{"formula": "As2InLaO8", "sg": "I-4", "case": "T/K = 600", "xc": "r2SCAN", "median free path (heat carriers) [nm]": 1.5, "median speed (heat carriers) [km/s]": 2.1, "median lifetime (heat carriers) [ps]": 0.80}
{"formula": "Pr2NdSi4", "sg": "Immm", "xc": "r2SCAN", "width of the hyperbolic range of photon energy [eV]": 0.00, "chroma C*": 6, "lightness L*": 76, "redness a*": -1, "yellowness b*": 6, "least plasma energy over polarisations [eV]": 2.15}
{"formula": "HfTe2(0001) [P-3m1] with a LaRu2(111) [Fd-3m] overlayer", "xc": "r2SCAN+rVV10", "work of separation [J/m²]": 1.41, "shortest distance across [Å]": 2.61, "contact potential [eV]": -2.07}
{"formula": "KLiZnTe2", "sg": "I-4m2", "xc": "WC", "electron effective mass [electron masses]": 0.17}
{"formula": "GaGe5Y8", "sg": "I-4", "xc": "r2SCAN", "interband ε2 (0.5 eV)": 9.6, "interband ε2 (0.75 eV)": 25, "interband ε2 (1 eV)": 28, "interband ε2 (1.25 eV)": 25, "interband ε2 (1.5 eV)": 23, "interband ε2 (2 eV)": 15}
{"formula": "BCl2KO3Zn2", "sg": "R32", "xc": "r2SCAN + spin-orbit coupling", "valence spin splitting [meV]": 0.00, "conduction spin splitting [meV]": 0.00}
{"formula": "Au(111) [Fm-3m] with a NdPt2(110) [Fd-3m] overlayer, fit 2", "xc": "r2SCAN+rVV10", "work of separation [J/m²]": 2.68, "shortest distance across [Å]": 2.59, "contact potential [eV]": -1.85}
{"formula": "Ba2Br8CrRb", "sg": "P2/m", "xc": "r2SCAN+U+rVV10", "nearest neighbours (Cr–Br) [Å]": 2.51, "nearest neighbours (Ba–Br) [Å]": 3.10, "nearest neighbours (Rb–Br) [Å]": 3.67}
{"formula": "CoNa2S2", "sg": "Ibam", "xc": "r2SCAN", "electron effective mass [electron masses]": 6.10}
{"formula": "Br4Cs2I2Pt", "sg": "I4/mmm", "xc": "r2SCAN+rVV10", "mean Bader basin volume (Cs) [Å³]": 37.0, "mean Bader basin volume (Pt) [Å³]": 16.9, "mean Bader basin volume (I) [Å³]": 43.7, "mean Bader basin volume (Br) [Å³]": 35.3}
{"formula": "CaGe5P6Se18", "sg": "Pc", "xc": "r2SCAN+rVV10", "density [g/cm³]": 4.45, "energy above competing phases [meV/atom]": 51, "cohesive energy [eV/atom]": 3.38}
{"formula": "Cl2ISb", "sg": "P-1", "xc": "r2SCAN+rVV10", "density [g/cm³]": 3.81, "energy above competing phases [meV/atom]": 34, "cohesive energy [eV/atom]": 2.54}